First-principles data

compound, space group, method, remark, bulk over shear modulus, longitudinal sound speed [km/s], transverse sound speed [km/s], mean sound speed [km/s], Debye temperature [K], minimum lattice thermal conductivity [W/(m K)]
BaTl3, #63, DFT-r2SCAN, "metallic, and in good metals electrons carry most of the heat", 2.34, 2.25, 1.17, 1.31, 122, 0.25